r2SCAN+rVV10 gives La3Y2Bi3 (P63/mcm) a unit cell volume of 512.8 Å³, a number of formula units Z of 2 and a volume per atom of 32.05 Å³.